Calculated properties

At the r²SCAN+rVV10 level, RbBeP (space group Pnma) shows a Be quadrupolar coupling magnitude of 1.15 MHz, a Be NQR frequency ν_NQR (highest line) of 0.577 MHz, a main component Vzz of the EFG tensor at P of 2.14 ×10²¹ V/m² and an asymmetry parameter of the electric field gradient at P of 0.13. At the r2SCAN level, TaV6Mo2 (space group C2/m) shows a Mo quadrupolar coupling magnitude of 1.23 MHz and a Mo NQR frequency ν_NQR (highest line) of 0.332 MHz. According to r2SCAN, LaAlF6 (space group R-3m) has an Al quadrupolar coupling magnitude of 1.54 MHz, an Al NQR frequency ν_NQR (highest line) of 0.462 MHz, a main component Vzz of the EFG tensor at F of -6.82 ×10²¹ V/m² and an asymmetry parameter of the electric field gradient at F of 0.74. According to r2SCAN, Ca2RuIr3Ge4 (space group P-4m2) has a Ru quadrupolar coupling magnitude of 76.9 MHz. At the r2SCAN level, HfZrV2As2 (space group I4mm) shows a Zr quadrupolar coupling magnitude of 24.4 MHz, a Zr NQR frequency ν_NQR (highest line) of 7.33 MHz, a main component Vzz of the EFG tensor at V of -2.89 ×10²¹ V/m², an asymmetry parameter of the electric field gradient at V of 0.24, a V quadrupolar coupling magnitude of 3.63 MHz and a V NQR frequency ν_NQR (highest line) of 0.774 MHz. At the r²SCAN+rVV10 level, C5H8BrIN2OS (space group P-1) shows a S quadrupolar coupling magnitude of 28.9 MHz, a S NQR frequency ν_NQR (highest line) of 15.9 MHz, a main component Vzz of the EFG tensor at I of 157 ×10²¹ V/m², an asymmetry parameter of the electric field gradient at I of 0.02, an I quadrupolar coupling magnitude of 2606 MHz and an I NQR frequency ν_NQR (highest line) of 782 MHz. At the r²SCAN+rVV10 level, Na2UTi2Te6 (space group C2/m) shows a Ti quadrupolar coupling magnitude of 12.0 MHz and a Ti NQR frequency ν_NQR (highest line) of 2.57 MHz. At the r²SCAN+rVV10 level, Cs2Se3S2 (space group C2/m) shows a S quadrupolar coupling magnitude of 40.3 MHz and a S NQR frequency ν_NQR (highest line) of 20.6 MHz.